Calculated properties

crystal  symmetry  theory  ρ_0λ product [×10⁻¹⁶ Ω m²]  minimum plasma energy ħω_p [eV]  maximum plasma frequency [eV]  ρ × λ (best axis) [×10⁻¹⁶ Ω m²]  ρλ along the worst axis [×10⁻¹⁶ Ω m²]
tetragonal SrLaBi  P4/nmm  r2SCAN+rVV10  36.4  0.73  2.78  25.6  236